{"formula": "Na4Ra2SnAs4", "sg": "P6_3cm", "xc": "r2SCAN+rVV10", "gravimetric O2 uptake in the first step [%]": 0.9}
{"formula": "Li3Cu2Ga5Se10", "sg": "C222", "xc": "r2SCAN+rVV10", "gravimetric O2 uptake in the first step [%]": 5.0}